Computed values

| formula | symmetry | method | E_vac − EF [eV] |
|---|---|---|---|
| (11-2) Pd8Ge2Si surface | C2/m | r²SCAN | 4.81 |